Computed values

formula; symmetry; case; method; remark; result
InSr3P3; Pnma, No. 62; mobile holes (h⁺); r2SCAN+SOC; The undoped crystal's own electrons and holes change the coefficient by 10 μV/K or more up to 10¹⁸ per cm³ at 900 K, and the second set's often at heavier doping and lower temperature too. Those values hang on the gap, and on giving electrons and holes the same relaxation time. r2SCAN usually makes a gap too narrow. HSE06 gives these bands a gap of 1.42 eV; "Seebeck coefficient at 900 K (doping 1e+18 per cm³) 594 μV/K; Seebeck coefficient at 900 K (doping 1e+19 per cm³) 471 μV/K; Seebeck coefficient at 900 K (doping 1e+20 per cm³) 282 μV/K; Seebeck coefficient at 900 K (doping 1e+21 per cm³) 138 μV/K"
Er2O2Se; P-3m1; electrons; DFT-HSE06; -; "Seebeck coefficient at 900 K (doping 1e+18 per cm³) -653 μV/K; Seebeck coefficient at 900 K (doping 1e+19 per cm³) -455 μV/K; Seebeck coefficient at 900 K (doping 1e+20 per cm³) -262 μV/K; Seebeck coefficient at 900 K (doping 1e+21 per cm³) -101 μV/K"
PdCaSrSi3; Fmmm, No. 69; -; DFT-r2SCAN; -; "interband ε2 (0.5 eV) 52; interband ε2 (0.75 eV) 22; interband ε2 (1 eV) 11; interband ε2 (1.25 eV) 8.4; interband ε2 (1.5 eV) 11; interband ε2 (2 eV) 12"
Cu2AsS3; Cmc2_1, No. 36; -; DFT-r2SCAN; -; "mean Bader charge (Cu) 0.61 e; mean Bader charge (As) 0.83 e; mean Bader charge (S) -0.68 e"